Calculated properties

Formula  Space group  Functional  Computed minimum direct band gap [eV]
ordered Ba2GeN2BrI0.5Cl0.5  P1, #1  HSE06 hybrid DFT  4.047